Calculated properties

Within HSE06 with independent particles, LiOsF6 (space group R-3) (wavelength: 193) is found to have an α at 193 nm based on the HSE06 electronic structure of 40.64 per μm, an ε_∞ (HSE06-IPA) of 2.56 and an Abbe number from the HSE06 band structure of 36.9.